{"formula": "Zr5Si3N", "sg": "P63/mcm", "xc": "r²SCAN", "E_hull [meV atom⁻¹]": 0.0, "cohesive energy [eV per atom]": 6.42, "D(EF) [per eV per atom]": 0.36, "Sommerfeld parameter γ from the bare DOS at EF [mJ/(mol K²)]": 7.56, "ρ_calc [g/cm^3]": 6.04}
{"formula": "Au2Sb3", "sg": "R-3m", "xc": "r²SCAN", "E_hull [meV atom⁻¹]": 41, "cohesive energy [eV per atom]": 2.91, "D(EF) [per eV per atom]": 0.47, "Sommerfeld parameter γ from the bare DOS at EF [mJ/(mol K²)]": 5.55, "ρ_calc [g/cm^3]": 10.44, "ΔEf with SOC [eV per atom]": -0.020}
{"formula": "Ti4CoAu", "sg": "P4/mmm", "xc": "r²SCAN", "E_hull [meV atom⁻¹]": 73, "cohesive energy [eV per atom]": 4.80, "D(EF) [per eV per atom]": 0.54, "Sommerfeld parameter γ from the bare DOS at EF [mJ/(mol K²)]": 7.62, "ρ_calc [g/cm^3]": 7.90, "ΔEf with SOC [eV per atom]": -0.332}
{"formula": "CaLa8Ru4", "sg": "C2/m", "xc": "r²SCAN", "E_hull [meV atom⁻¹]": 67, "cohesive energy [eV per atom]": 4.74, "D(EF) [per eV per atom]": 0.74, "Sommerfeld parameter γ from the bare DOS at EF [mJ/(mol K²)]": 22.6, "ρ_calc [g/cm^3]": 6.14}
{"formula": "MgPd14Al", "sg": "P4/mmm", "xc": "r²SCAN", "E_hull [meV atom⁻¹]": 16, "cohesive energy [eV per atom]": 4.21, "D(EF) [per eV per atom]": 1.11, "Sommerfeld parameter γ from the bare DOS at EF [mJ/(mol K²)]": 42.1, "ρ_calc [g/cm^3]": 10.77}
{"formula": "ScZrCoGe2", "sg": "C2/m", "xc": "r²SCAN", "E_hull [meV atom⁻¹]": 5, "cohesive energy [eV per atom]": 5.20, "D(EF) [per eV per atom]": 0.40, "Sommerfeld parameter γ from the bare DOS at EF [mJ/(mol K²)]": 4.70, "ρ_calc [g/cm^3]": 6.71}
{"formula": "Cu2Zn5", "sg": "C2/c", "xc": "r²SCAN", "E_hull [meV atom⁻¹]": 15, "cohesive energy [eV per atom]": 2.25, "D(EF) [per eV per atom]": 0.21, "Sommerfeld parameter γ from the bare DOS at EF [mJ/(mol K²)]": 3.50, "ρ_calc [g/cm^3]": 8.25}
{"formula": "Sc3Ru3As2P", "sg": "P-62m", "xc": "r²SCAN", "E_hull [meV atom⁻¹]": 0.0, "cohesive energy [eV per atom]": 5.63, "D(EF) [per eV per atom]": 0.30, "Sommerfeld parameter γ from the bare DOS at EF [mJ/(mol K²)]": 6.30, "ρ_calc [g/cm^3]": 7.29}
{"formula": "HfCu6Ga6", "sg": "Immm", "xc": "r²SCAN", "E_hull [meV atom⁻¹]": 0.0, "cohesive energy [eV per atom]": 3.83, "D(EF) [per eV per atom]": 0.21, "Sommerfeld parameter γ from the bare DOS at EF [mJ/(mol K²)]": 6.5, "ρ_calc [g/cm^3]": 9.04, "ΔEf with SOC [eV per atom]": -0.233}
{"formula": "ScZr6Fe2", "sg": "C2/m", "xc": "r²SCAN", "E_hull [meV atom⁻¹]": 101, "cohesive energy [eV per atom]": 5.26, "D(EF) [per eV per atom]": 0.82, "Sommerfeld parameter γ from the bare DOS at EF [mJ/(mol K²)]": 17.46, "ρ_calc [g/cm^3]": 6.37}
{"formula": "CuCoSe4", "sg": "P2/m", "xc": "r²SCAN", "E_hull [meV atom⁻¹]": 13, "cohesive energy [eV per atom]": 3.35, "D(EF) [per eV per atom]": 0.16, "Sommerfeld parameter γ from the bare DOS at EF [mJ/(mol K²)]": 2.22, "ρ_calc [g/cm^3]": 6.24}
{"formula": "Ti5AlSb3", "sg": "P63/mcm", "xc": "r²SCAN", "E_hull [meV atom⁻¹]": 0.0, "cohesive energy [eV per atom]": 4.41, "D(EF) [per eV per atom]": 0.59, "Sommerfeld parameter γ from the bare DOS at EF [mJ/(mol K²)]": 12.42, "ρ_calc [g/cm^3]": 6.51, "ΔEf with SOC [eV per atom]": -0.560}
{"formula": "Mg5Zn6Al", "sg": "Immm", "xc": "r²SCAN", "E_hull [meV atom⁻¹]": 90, "cohesive energy [eV per atom]": 1.79, "D(EF) [per eV per atom]": 0.29, "Sommerfeld parameter γ from the bare DOS at EF [mJ/(mol K²)]": 8.2, "ρ_calc [g/cm^3]": 4.40}
{"formula": "Y2TaRh4Ge3", "sg": "P-4m2", "xc": "r²SCAN", "E_hull [meV atom⁻¹]": 41, "cohesive energy [eV per atom]": 5.83, "D(EF) [per eV per atom]": 0.51, "Sommerfeld parameter γ from the bare DOS at EF [mJ/(mol K²)]": 11.9, "ρ_calc [g/cm^3]": 9.17, "ΔEf with SOC [eV per atom]": -0.871}
{"formula": "Ag3In", "sg": "Pmm2", "xc": "r²SCAN", "E_hull [meV atom⁻¹]": 23, "cohesive energy [eV per atom]": 2.78, "D(EF) [per eV per atom]": 0.28, "Sommerfeld parameter γ from the bare DOS at EF [mJ/(mol K²)]": 2.60, "ρ_calc [g/cm^3]": 9.86}
{"formula": "Nb2FeB2", "sg": "P4/mbm", "xc": "r²SCAN", "E_hull [meV atom⁻¹]": 19, "cohesive energy [eV per atom]": 6.64, "D(EF) [per eV per atom]": 0.32, "Sommerfeld parameter γ from the bare DOS at EF [mJ/(mol K²)]": 3.80, "ρ_calc [g/cm^3]": 7.65}
{"formula": "K3Na4Hg4", "sg": "Immm", "xc": "r²SCAN", "E_hull [meV atom⁻¹]": 19, "cohesive energy [eV per atom]": 0.98, "D(EF) [per eV per atom]": 0.37, "Sommerfeld parameter γ from the bare DOS at EF [mJ/(mol K²)]": 9.7, "ρ_calc [g/cm^3]": 4.39, "ΔEf with SOC [eV per atom]": -0.210}
{"formula": "W5P4", "sg": "I4/m", "xc": "r²SCAN", "E_hull [meV atom⁻¹]": 20, "cohesive energy [eV per atom]": 6.29, "D(EF) [per eV per atom]": 0.31, "Sommerfeld parameter γ from the bare DOS at EF [mJ/(mol K²)]": 6.57, "ρ_calc [g/cm^3]": 12.28, "ΔEf with SOC [eV per atom]": -0.332}
{"formula": "LiAcPt2In", "sg": "I-4m2", "xc": "r²SCAN", "E_hull [meV atom⁻¹]": 0.0, "cohesive energy [eV per atom]": 4.74, "D(EF) [per eV per atom]": 0.35, "Sommerfeld parameter γ from the bare DOS at EF [mJ/(mol K²)]": 4.10, "ρ_calc [g/cm^3]": 11.3, "ΔEf with SOC [eV per atom]": -0.939}
{"formula": "La8Co3Ir", "sg": "Cm", "xc": "r²SCAN", "E_hull [meV atom⁻¹]": 146, "cohesive energy [eV per atom]": 4.47, "D(EF) [per eV per atom]": 0.71, "Sommerfeld parameter γ from the bare DOS at EF [mJ/(mol K²)]": 20.2, "ρ_calc [g/cm^3]": 6.09, "ΔEf with SOC [eV per atom]": -0.066}
{"formula": "MnNi2AgN", "sg": "P4/mmm", "xc": "r²SCAN", "E_hull [meV atom⁻¹]": 74, "cohesive energy [eV per atom]": 4.20, "D(EF) [per eV per atom]": 0.33, "Sommerfeld parameter γ from the bare DOS at EF [mJ/(mol K²)]": 3.90, "ρ_calc [g/cm^3]": 8.47}
{"formula": "Nb2CrPt9", "sg": "P4/mmm", "xc": "r²SCAN", "E_hull [meV atom⁻¹]": 19, "cohesive energy [eV per atom]": 6.20, "D(EF) [per eV per atom]": 0.28, "Sommerfeld parameter γ from the bare DOS at EF [mJ/(mol K²)]": 7.9, "ρ_calc [g/cm^3]": 17.82, "ΔEf with SOC [eV per atom]": -0.560}
{"formula": "Mg4Ir7Ge6", "sg": "Im-3m", "xc": "r²SCAN", "E_hull [meV atom⁻¹]": 0.0, "cohesive energy [eV per atom]": 5.18, "D(EF) [per eV per atom]": 0.40, "Sommerfeld parameter γ from the bare DOS at EF [mJ/(mol K²)]": 16.1, "ρ_calc [g/cm^3]": 11.77, "ΔEf with SOC [eV per atom]": -0.470}
{"formula": "CeRuIn", "sg": "C2/m", "xc": "r²SCAN", "E_hull [meV atom⁻¹]": 0.0, "cohesive energy [eV per atom]": 4.85, "D(EF) [per eV per atom]": 0.67, "Sommerfeld parameter γ from the bare DOS at EF [mJ/(mol K²)]": 4.74, "ρ_calc [g/cm^3]": 8.69}